DFT results

Compound	Space group	Functional	Bulk modulus B [GPa]
LaMg4Cu	P-62m	DFT-r2SCAN	46